First-principles data

MgGeTe2 (space group No. 166) | DFT-PBEsol | volume of the conventional unit cell (hexagonal axes) 312.4 Å³ | number of formula units Z 3
Ba4SnGeSeS7 (space group No. 1) | vdW-DF3-opt1 | volume of the conventional unit cell (14 atoms) 395.2 Å³
Nb2W3Sn (space group No. 65) | DFT-PBEsol | volume of the conventional unit cell 202.8 Å³ | number of formula units Z 2 | volume per atom 16.90 Å³
TiW2CrN2 (space group P4mm) | DFT-r2SCAN | volume of the conventional unit cell (Z = 1) 66.85 Å³ | volume per atom 11.14 Å³